DFT results

At the r2SCAN with spin–orbit coupling level, electrons in Na2Mg(SO3)2·2H2O (space group #2) shows a Seebeck coefficient (1e+18 cm⁻³ doping, 600 K) of -656 uV/K, a Seebeck coefficient (1e+19 cm⁻³ doping, 600 K) of -458 uV/K, a Seebeck coefficient (1e+20 cm⁻³ doping, 600 K) of -267 uV/K and a Seebeck coefficient (1e+21 cm⁻³ doping, 600 K) of -113 uV/K. According to Boltzmann transport at a constant relaxation time (r2SCAN's bands fitted to HSE06's, with spin-orbit coupling), Sc2WB6 (space group #191) has a thermopower of the undoped material at 600 K of -8 uV/K, a transport effective mass of electrons for n = 10²⁰ cm⁻³ at 600 K of 0.19 m0, a Seebeck coefficient at 600 K and an electron concentration of 10²⁰ cm⁻³ in the constant relaxation time approximation of -9 uV/K, a hole conductivity effective mass m*c (p = 10²⁰ cm⁻³, T = 600 K) of 0.41 m0, a thermopower at 600 K for hole doping of 10²⁰ cm⁻³ within the constant scattering time approximation of -7 uV/K and a Fermi surface complexity factor at 600 K for an electron concentration of 10²⁰ cm⁻³ of 8.6. At the PBEsol0 level, ZnGa2ZrN4 (space group #82) shows a calculated band gap of 4.5 eV. According to r²SCAN, Zr3Ir5Be2 (space group #127) has a cell volume per atom of 15 Å³/atom. At the r²SCAN level, vanadium-gallium (V3Ga) (space group #63) shows a nearest-neighbour V–Ga distance of 2.56 Å and a closest V–V contact distance of 2.56 Å. According to r2SCAN with spin–orbit coupling, electrons in cubic ZrO2 (space group Fm-3m) has a maximum PF/τ at 300 K of 8.7 ×10¹⁰ W/(m K² s), a maximum PF/τ at 600 K of 25 ×10¹⁰ W/(m K² s) and a maximum PF/τ at 900 K of 56 ×10¹⁰ W/(m K² s). According to r2SCAN+rVV10 with HSE06 band edges, an antimony vacancy defect in rhombohedral diantimony tritelluride (space group #166) has a (-/0) charge transition level above the VBM of 0.00 eV, a (-/0) charge transition level below the CBM of 0.43 eV, a (2-/-) charge transition level above the VBM of 0.00 eV, a (2-/-) charge transition level below the CBM of 0.43 eV, a (3-/2-) charge transition level above the VBM of 0.01 eV and a (3-/2-) charge transition level below the CBM of 0.43 eV. At the r²SCAN level, Nb2CoNi3 (space group #194) shows a Vzz at the Nb nucleus of -0.79 ×10²¹ V/m², a Nb quadrupolar asymmetry parameter ηQ of 0.00, a magnitude of the Nb quadrupole coupling constant of 6.14 MHz, a max. NQR freq. (Nb) of 1.02 MHz, a Vzz at the Co nucleus of 1.49 ×10²¹ V/m² and a Co quadrupolar asymmetry parameter ηQ of 0.00.